Simulation summary

## TaW3 (Cmmm)
DFT-r2SCAN results
elastic constant (C11): 488 GPa
elastic constant (C12): 192 GPa
elastic constant (C13): 189 GPa
elastic constant (C22): 443 GPa
elastic constant (C23): 219 GPa
elastic constant (C33): 469 GPa

## ZnInVF6 (C2)
r2SCAN+U results
elastic constant (C46): -4.1 GPa

## Rh$_{7}$Sn (Fm$\bar{3}$m, #225)
DFT-r2SCAN results
elastic constant (C11): 369 GPa
elastic constant (C12): 193 GPa
elastic constant (C44): 163 GPa

## Mg$_{2}$PdZn$_{3}$ (R$\bar{3}$m, #166)
DFT-r2SCAN results
elastic constant (C11): 160 GPa
elastic constant (C12): 54.5 GPa
elastic constant (C13): 55.0 GPa
elastic constant (C33): 195 GPa
elastic constant (C44): 60.0 GPa
elastic constant (C14): 10.9 GPa

## V$_{6}$W$_{5}$Al (Immm, #71)
DFT-r2SCAN results
elastic constant (C11): 362 GPa
elastic constant (C12): 172 GPa
elastic constant (C13): 184 GPa
elastic constant (C22): 386 GPa
elastic constant (C23): 171 GPa
elastic constant (C33): 354 GPa

## MnNi$_{9}$Cu$_{2}$ (P4/mmm, #123)
DFT-r2SCAN results
elastic constant (C11): 267 GPa
elastic constant (C12): 168 GPa
elastic constant (C13): 164 GPa
elastic constant (C33): 267 GPa
elastic constant (C44): 132 GPa
elastic constant (C66): 133 GPa

## ordered Ba$_{0.75}$Sr$_{2.25}$AlO$_{4}$F (P422, #89)
DFT-r2SCAN results
elastic constant (C11): 164 GPa
elastic constant (C12): 60.2 GPa
elastic constant (C13): 62.7 GPa
elastic constant (C33): 205 GPa
elastic constant (C44): 68.4 GPa
elastic constant (C66): 57.2 GPa

## SrZn2Bi2 (P-3m1)
r2SCAN+rVV10 results
remark: elastically unstable
elastic constant (C11): 78.4 GPa
elastic constant (C12): 28.2 GPa
elastic constant (C13): 26.2 GPa
elastic constant (C33): 68.6 GPa
elastic constant (C44): -0.6 GPa
elastic constant (C14): 0.2 GPa

## AgCuScF$_{6}$ (C2/c, #15)
DFT-r2SCAN results
elastic constant (C44): 13.8 GPa
elastic constant (C55): 12.7 GPa
elastic constant (C66): 15.6 GPa
elastic constant (C15): 3.2 GPa
elastic constant (C25): -8.1 GPa
elastic constant (C35): -0.1 GPa

## Ag3PO4 (C2/c)
DFT-r2SCAN results
elastic constant (C44): 9.5 GPa
elastic constant (C55): 16.6 GPa
elastic constant (C66): 18.8 GPa
elastic constant (C15): -2.3 GPa
elastic constant (C25): 1.3 GPa
elastic constant (C35): 0.1 GPa

## Ca$_{3}$GeS$_{4}$ (Pmm2, #25)
DFT-r2SCAN results
elastic constant (C44): 26.4 GPa
elastic constant (C55): 51.8 GPa
elastic constant (C66): 29.7 GPa

## LiCa2Mn2Si5O14(OH) (P-1)
r2SCAN+U results
elastic constant (C45): -2.5 GPa
elastic constant (C46): -2.7 GPa
elastic constant (C56): 1.8 GPa

## Nb$_{2}$VTe$_{4}$ (C2/m, #12)
DFT-r2SCAN results
elastic constant (C11): 116 GPa
elastic constant (C12): 32.8 GPa
elastic constant (C13): 26.0 GPa
elastic constant (C22): 121 GPa
elastic constant (C23): 44.4 GPa
elastic constant (C33): 154 GPa

## Mg2MnSc2S6 (C2/m)
DFT-r2SCAN results
elastic constant (C11): 142 GPa
elastic constant (C12): 36.0 GPa
elastic constant (C13): 40.7 GPa
elastic constant (C22): 117 GPa
elastic constant (C23): 33.4 GPa
elastic constant (C33): 127 GPa

## Y$_{2}$InSn (P2$_{1}$/m, #11)
DFT-r2SCAN results
elastic constant (C46): 15.1 GPa

## TaMnNi$_{4}$ (F$\bar{4}$3m, #216)
DFT-r2SCAN results
elastic constant (C11): 353 GPa
elastic constant (C12): 149 GPa
elastic constant (C44): 137 GPa

## HfZrTiNi$_{2}$Pd$_{2}$As$_{4}$ (Pm, #6)
DFT-r2SCAN results
elastic constant (C44): 71.8 GPa
elastic constant (C55): 57.3 GPa
elastic constant (C66): 71.6 GPa
elastic constant (C15): 5.9 GPa
elastic constant (C25): 0.7 GPa
elastic constant (C35): 4.6 GPa

## MoN (Pnma, #62)
DFT-r2SCAN results
elastic constant (C44): 175 GPa
elastic constant (C55): 256 GPa
elastic constant (C66): 290 GPa

## GdCuPb (P6$_{3}$mc, #186)
DFT-r2SCAN results
elastic constant (C11): 145 GPa
elastic constant (C12): 56.9 GPa
elastic constant (C13): 43.3 GPa
elastic constant (C33): 109 GPa
elastic constant (C44): 59.0 GPa

## MgTiIrIn (P4mm, #99)
DFT-r2SCAN results
elastic constant (C11): 226 GPa
elastic constant (C12): 49.5 GPa
elastic constant (C13): 68.4 GPa
elastic constant (C33): 102 GPa
elastic constant (C44): 60.7 GPa
elastic constant (C66): 75.5 GPa

## V$_{6}$Ga$_{2}$P (P$\bar{6}$2m, #189)
DFT-r2SCAN results
elastic constant (C11): 242 GPa
elastic constant (C12): 91.8 GPa
elastic constant (C13): 49.9 GPa
elastic constant (C33): 166 GPa
elastic constant (C44): 95.9 GPa

## SrCaAu2As2 (P-3m1)
DFT-r2SCAN results
elastic constant (C11): 153 GPa
elastic constant (C12): 74.0 GPa
elastic constant (C13): 26.5 GPa
elastic constant (C33): 83.6 GPa
elastic constant (C44): 26.9 GPa
elastic constant (C14): 5.4 GPa

## Sr$_{3}$In$_{4}$Sn$_{2}$ (C2/m, #12)
DFT-r2SCAN results
elastic constant (C44): 25.8 GPa
elastic constant (C55): 11.7 GPa
elastic constant (C66): 31.9 GPa
elastic constant (C15): -6.8 GPa
elastic constant (C25): -3.6 GPa
elastic constant (C35): -11.3 GPa

## NdPO$_{4}$ (P2$_{1}$/c, #14)
DFT-r2SCAN results
elastic constant (C44): 57.4 GPa
elastic constant (C55): 52.5 GPa
elastic constant (C66): 54.7 GPa
elastic constant (C15): -0.4 GPa
elastic constant (C25): -19.2 GPa
elastic constant (C35): -15.8 GPa

## Ta$_{2}$Nb$_{5}$Pd$_{2}$ (P$\bar{1}$, #2)
DFT-r2SCAN results
elastic constant (C11): 267 GPa
elastic constant (C12): 141 GPa
elastic constant (C13): 145 GPa
elastic constant (C22): 264 GPa
elastic constant (C23): 162 GPa
elastic constant (C33): 274 GPa

## NbWMo$_{2}$B$_{4}$ (Amm2, #38)
DFT-r2SCAN results
elastic constant (C44): 229 GPa
elastic constant (C55): 209 GPa
elastic constant (C66): 260 GPa

## ZnAl4O7 (C2/c)
DFT-r2SCAN results
elastic constant (C46): 20.9 GPa

## C12H12AgN3O5 (P-1)
r2SCAN+rVV10 results
elastic constant (C44): 5.4 GPa
elastic constant (C55): 14.0 GPa
elastic constant (C66): 10.5 GPa
elastic constant (C14): -1.5 GPa
elastic constant (C15): 3.5 GPa
elastic constant (C16): -4.8 GPa

## Cu$_{2}$CdSiSeS$_{3}$ (Cm, #8)
DFT-r2SCAN results
elastic constant (C46): -0.4 GPa

## monoclinic HfO$_{2}$
DFT-r2SCAN results
elastic constant (C11): 346 GPa
elastic constant (C12): 180 GPa
elastic constant (C13): 97.5 GPa
elastic constant (C22): 429 GPa
elastic constant (C23): 173 GPa
elastic constant (C33): 282 GPa

## Sc$_{2}$Te$_{3}$ (P2$_{1}$/m, #11)
r2SCAN+rVV10 results
elastic constant (C11): 64.2 GPa
elastic constant (C12): 20.6 GPa
elastic constant (C13): 24.0 GPa
elastic constant (C22): 79.8 GPa
elastic constant (C23): 22.1 GPa
elastic constant (C33): 70.5 GPa

## C$_{10}$H$_{7}$Br$_{3}$N$_{2}$O (P$\bar{1}$, #2)
r2SCAN+rVV10 results
elastic constant (C45): -0.9 GPa
elastic constant (C46): -1.3 GPa
elastic constant (C56): 1.3 GPa